* TiTaN (space group #164): r2SCAN unit cell volume 77.04 Å³, number of formula units Z 2
* Au₂In₂Bi (space group #156): PBE unit cell volume (10 atoms) 257.0 Å³
* TiNi₄Al (space group #216): PBEsol unit-cell volume (24 atoms) 284.2 Å³
* LiAgBa₂F₆ (space group #225): PW91 volume of the conventional unit cell (40 atoms) 620.1 Å³, volume per atom 15.50 Å³